Simulation summary

## (310) LaV3O9 surface (C222_1)
DFT-r2SCAN results
surface formation energy: 0.52 J/m²

## Zr3Se2 (I4/mmm), (100) surface, 3.7 Å film
PET-MAD-S 1.6 (machine-learned potential) results
surface formation energy: 1.64 J/m²